DFT results

* 4H-zinc sulfide: DFT-r2SCAN thermal pressure at 300 K (a) 1.7 MPa/K, thermal pressure at 300 K (b) 1.7 MPa/K, thermal pressure at 300 K (c) 1.7 MPa/K